DFT results

isotropic Eliashberg theory in r²SCAN gives Mo<sub>3</sub>B<sub>4</sub> (#71) (spin-orbit: if heavy) a superconducting temperature by isotropic Eliashberg theory in r2SCAN, with any correction for spin-orbit coupling of 12.2 K. isotropic Eliashberg theory in r²SCAN predicts that Ti<sub>3</sub>GeO (#63) (spin-orbit: if heavy) has a superconducting temperature by isotropic Eliashberg theory in r2SCAN, with any correction for spin-orbit coupling of 1.0 K. isotropic Eliashberg theory in r²SCAN predicts that AlY<sub>3</sub>O (#221) (spin-orbit: if heavy) has a superconducting temperature by isotropic Eliashberg theory in r2SCAN, with any correction for spin-orbit coupling of 0.7 K. isotropic Eliashberg theory in r²SCAN predicts that NiSi<sub>2</sub> (#225) has a superconducting temperature by isotropic Eliashberg theory in r2SCAN, with any correction for spin-orbit coupling of 0.0 K.